Simulation summary

NaLuTe₂ (space group R3̄m) by r2SCAN shifted to the HSE06 gap + SOC => theoretical excess of the optical onset over the energy gap 1.28 eV, direct absorption edge (α = 10 μm⁻¹) 3.05 eV, absorption coefficient at 589 nm from direct transitions 0.00 per μm, ideal solar cell efficiency for a 0.5 μm thick absorber with direct absorption only 3.0 %
Ba6Zn6ZrS14 (space group I4/mcm) by r2SCAN+rVV10 shifted to the HSE06 gap => theoretical excess of the optical onset over the energy gap 0.15 eV, direct absorption edge (α = 10 μm⁻¹) 3.54 eV, absorption coefficient at 589 nm from direct transitions 0.00 per μm, ideal solar cell efficiency for a 0.5 μm thick absorber with direct absorption only 7.0 %
RbAuZrTe₃ (space group P2₁/m) by r2SCAN+rVV10 shifted to the HSE06 gap => theoretical excess of the optical onset over the energy gap 0.39 eV, direct absorption edge (α = 10 μm⁻¹) 1.64 eV, absorption coefficient at 589 nm from direct transitions 12 per μm, ideal solar cell efficiency for a 0.5 μm thick absorber with direct absorption only 10.7 %
FeV₂O₆ (space group P2₁/c) by r2SCAN+U shifted to the HSE06 gap => theoretical excess of the optical onset over the energy gap 0.05 eV, direct absorption edge (α = 10 μm⁻¹) 2.39 eV, absorption coefficient at 589 nm from direct transitions 0.00 per μm, ideal solar cell efficiency for a 0.5 μm thick absorber with direct absorption only 16.2 %
PbFe(TeO₃)₂ (space group C2/c) by r2SCAN+U+rVV10 shifted to the HSE06 gap => theoretical excess of the optical onset over the energy gap 0.33 eV, direct absorption edge (α = 10 μm⁻¹) 4.06 eV, absorption coefficient at 589 nm from direct transitions 0.00 per μm, ideal solar cell efficiency for a 0.5 μm thick absorber with direct absorption only 7.3 %
Ca5GaBr5 (space group C2/m) by r2SCAN+rVV10 shifted to the HSE06 gap => theoretical excess of the optical onset over the energy gap 0.12 eV, direct absorption edge (α = 10 μm⁻¹) 1.41 eV, absorption coefficient at 589 nm from direct transitions 29 per μm, ideal solar cell efficiency for a 0.5 μm thick absorber with direct absorption only 29.4 %
Ga₂Se₂S (space group Cc) by r2SCAN shifted to the HSE06 gap => theoretical excess of the optical onset over the energy gap 0.15 eV, direct absorption edge (α = 10 μm⁻¹) 3.49 eV, absorption coefficient at 589 nm from direct transitions 0.00 per μm, ideal solar cell efficiency for a 0.5 μm thick absorber with direct absorption only 14.5 %
CsLaZnTe3 (space group Cmcm) by r2SCAN+rVV10 shifted to the HSE06 gap => theoretical excess of the optical onset over the energy gap 0.23 eV, direct absorption edge (α = 10 μm⁻¹) 2.92 eV, absorption coefficient at 589 nm from direct transitions 0.00 per μm, ideal solar cell efficiency for a 0.5 μm thick absorber with direct absorption only 11.5 %
KTaSiS₅ (space group P1̄) by r2SCAN shifted to the HSE06 gap => theoretical excess of the optical onset over the energy gap 0.00 eV, direct absorption edge (α = 10 μm⁻¹) 1.83 eV, absorption coefficient at 589 nm from direct transitions 12 per μm, ideal solar cell efficiency for a 0.5 μm thick absorber with direct absorption only 30.2 %
CoSc₇Cl₁₂ (space group R3̄) by r2SCAN shifted to the HSE06 gap => theoretical excess of the optical onset over the energy gap 0.03 eV, direct absorption edge (α = 10 μm⁻¹) 0.79 eV, absorption coefficient at 589 nm from direct transitions 20 per μm, ideal solar cell efficiency for a 0.5 μm thick absorber with direct absorption only 14.4 %
NaCeON (space group R3̄m) by r2SCAN shifted to the HSE06 gap => theoretical excess of the optical onset over the energy gap 0.07 eV, direct absorption edge (α = 10 μm⁻¹) 2.43 eV, absorption coefficient at 589 nm from direct transitions 0.00 per μm, ideal solar cell efficiency for a 0.5 μm thick absorber with direct absorption only 15.2 %
K₅NpO₅ (space group C2) by r2SCAN shifted to the HSE06 gap => theoretical excess of the optical onset over the energy gap 0.02 eV, direct absorption edge (α = 10 μm⁻¹) 4.38 eV, absorption coefficient at 589 nm from direct transitions 0.00 per μm, ideal solar cell efficiency for a 0.5 μm thick absorber with direct absorption only 14.6 %
HgGa₂I₂ (space group R3̄m) by r2SCAN+rVV10 shifted to the HSE06 gap => theoretical excess of the optical onset over the energy gap 1.20 eV, direct absorption edge (α = 10 μm⁻¹) 1.85 eV, absorption coefficient at 589 nm from direct transitions 30 per μm, ideal solar cell efficiency for a 0.5 μm thick absorber with direct absorption only 5.3 %
Sr₃Al₂P₄ (space group Pnnm) by r2SCAN+rVV10 shifted to the HSE06 gap => theoretical excess of the optical onset over the energy gap 0.40 eV, direct absorption edge (α = 10 μm⁻¹) 3.08 eV, absorption coefficient at 589 nm from direct transitions 1.1 per μm, ideal solar cell efficiency for a 0.5 μm thick absorber with direct absorption only 16.7 %
C24H12Cl4O8S8 (space group C2/m) by r2SCAN+rVV10 shifted to the HSE06 gap => theoretical excess of the optical onset over the energy gap 0.07 eV, ideal solar cell efficiency for a 0.5 μm thick absorber with direct absorption only 21.1 %
Tl2VBr2Cl4 (space group Immm) by r2SCAN+U+rVV10 shifted to the HSE06 gap => theoretical excess of the optical onset over the energy gap 0.45 eV, direct absorption edge (α = 10 μm⁻¹) 2.37 eV, absorption coefficient at 589 nm from direct transitions 1.5 per μm, ideal solar cell efficiency for a 0.5 μm thick absorber with direct absorption only 17.1 %
Ac₂GeI₂ (space group P3̄m1) by r2SCAN+rVV10 shifted to the HSE06 gap => theoretical excess of the optical onset over the energy gap 0.03 eV, direct absorption edge (α = 10 μm⁻¹) 0.94 eV, absorption coefficient at 589 nm from direct transitions 20 per μm, ideal solar cell efficiency for a 0.5 μm thick absorber with direct absorption only 25.7 %
Ga₂TeSe₂ (space group Cc) by r2SCAN+rVV10 shifted to the HSE06 gap => theoretical excess of the optical onset over the energy gap 0.13 eV, direct absorption edge (α = 10 μm⁻¹) 2.79 eV, absorption coefficient at 589 nm from direct transitions 1.6 per μm, ideal solar cell efficiency for a 0.5 μm thick absorber with direct absorption only 20.8 %
TlCuHfSe₃ (space group Cmcm) by r2SCAN shifted to the HSE06 gap => theoretical excess of the optical onset over the energy gap 0.10 eV, direct absorption edge (α = 10 μm⁻¹) 2.50 eV, absorption coefficient at 589 nm from direct transitions 5.2 per μm, ideal solar cell efficiency for a 0.5 μm thick absorber with direct absorption only 29.6 %
BaMnAsF (space group P4/nmm) by r2SCAN shifted to the HSE06 gap => theoretical excess of the optical onset over the energy gap 0.01 eV, direct absorption edge (α = 10 μm⁻¹) 2.62 eV, absorption coefficient at 589 nm from direct transitions 5.8 per μm, ideal solar cell efficiency for a 0.5 μm thick absorber with direct absorption only 25.1 %
Sr4MnTaO8 (space group Cmmm) by r2SCAN+U shifted to the HSE06 gap => theoretical excess of the optical onset over the energy gap 0.47 eV, direct absorption edge (α = 10 μm⁻¹) 4.98 eV, absorption coefficient at 589 nm from direct transitions 0.00 per μm, ideal solar cell efficiency for a 0.5 μm thick absorber with direct absorption only 3.7 %
Sr₂YInTe₅ (space group Cmc2₁) by r2SCAN+rVV10 shifted to the HSE06 gap => theoretical excess of the optical onset over the energy gap 0.06 eV, direct absorption edge (α = 10 μm⁻¹) 2.61 eV, absorption coefficient at 589 nm from direct transitions 3.9 per μm, ideal solar cell efficiency for a 0.5 μm thick absorber with direct absorption only 27.8 %
tin(IV) sulfide (space group R3̄m) by r2SCAN+rVV10 shifted to the HSE06 gap => theoretical excess of the optical onset over the energy gap 0.44 eV, direct absorption edge (α = 10 μm⁻¹) 3.14 eV, absorption coefficient at 589 nm from direct transitions 0.00 per μm, ideal solar cell efficiency for a 0.5 μm thick absorber with direct absorption only 7.4 %
KAg5S3 (space group P-62c) by r2SCAN shifted to the HSE06 gap => theoretical excess of the optical onset over the energy gap 0.71 eV, direct absorption edge (α = 10 μm⁻¹) 2.57 eV, absorption coefficient at 589 nm from direct transitions 2.9 per μm, ideal solar cell efficiency for a 0.5 μm thick absorber with direct absorption only 13.7 %
FrLiMgPo₂ (space group I4̄m2) by r2SCAN shifted to the HSE06 gap + SOC => theoretical excess of the optical onset over the energy gap 0.07 eV, direct absorption edge (α = 10 μm⁻¹) 2.85 eV, absorption coefficient at 589 nm from direct transitions 4.1 per μm, ideal solar cell efficiency for a 0.5 μm thick absorber with direct absorption only 30.0 %
AgNpO₄ (space group P2₁/c) by r2SCAN shifted to the HSE06 gap + SOC => theoretical excess of the optical onset over the energy gap 0.11 eV, direct absorption edge (α = 10 μm⁻¹) 1.92 eV, absorption coefficient at 589 nm from direct transitions 30 per μm, ideal solar cell efficiency for a 0.5 μm thick absorber with direct absorption only 23.0 %
Na₂FeTcF₈ (space group Cmmm) by r2SCAN+U shifted to the HSE06 gap => theoretical excess of the optical onset over the energy gap 1.36 eV, direct absorption edge (α = 10 μm⁻¹) 3.69 eV, absorption coefficient at 589 nm from direct transitions 0.00 per μm, ideal solar cell efficiency for a 0.5 μm thick absorber with direct absorption only 0.5 %
RbSeF₆ (space group R3̄m) by r2SCAN shifted to the HSE06 gap => theoretical excess of the optical onset over the energy gap 0.03 eV, direct absorption edge (α = 10 μm⁻¹) 1.92 eV, absorption coefficient at 589 nm from direct transitions 0.47 per μm, ideal solar cell efficiency for a 0.5 μm thick absorber with direct absorption only 9.5 %
CsDyTe4 (space group P4/nbm) by r2SCAN+rVV10 shifted to the HSE06 gap (remark: 4f levels left out) => theoretical excess of the optical onset over the energy gap 1.25 eV, direct absorption edge (α = 10 μm⁻¹) 2.02 eV, absorption coefficient at 589 nm from direct transitions 11 per μm, ideal solar cell efficiency for a 0.5 μm thick absorber with direct absorption only 5.7 %
BaAg₂SnS₄ (space group I222) by r2SCAN shifted to the HSE06 gap => theoretical excess of the optical onset over the energy gap 1.40 eV, direct absorption edge (α = 10 μm⁻¹) 3.24 eV, absorption coefficient at 589 nm from direct transitions 0.12 per μm, ideal solar cell efficiency for a 0.5 μm thick absorber with direct absorption only 5.3 %
SrAg₂GaF₈ (space group P2/m) by r2SCAN shifted to the HSE06 gap => theoretical excess of the optical onset over the energy gap 0.07 eV, direct absorption edge (α = 10 μm⁻¹) 0.92 eV, absorption coefficient at 589 nm from direct transitions 1.1 per μm, ideal solar cell efficiency for a 0.5 μm thick absorber with direct absorption only 16.8 %
CuIn2S3Cl (space group R-3m) by r2SCAN shifted to the HSE06 gap => theoretical excess of the optical onset over the energy gap 0.13 eV, direct absorption edge (α = 10 μm⁻¹) 2.88 eV, absorption coefficient at 589 nm from direct transitions 1.6 per μm, ideal solar cell efficiency for a 0.5 μm thick absorber with direct absorption only 25.1 %